First-principles data

When Tl2Ge3S4 [P-3m1] is calculated with r2SCAN+rVV10, the sliding energy barrier is 2.19 meV/Å².
We ran r2SCAN+rVV10 on Nb2CSe2 [P3m1, #156] and found that its sliding energy barrier is 2.17 meV/Å² and its energy barrier for interlayer sliding at the more resistant gap if two exist is 2.17 meV/Å².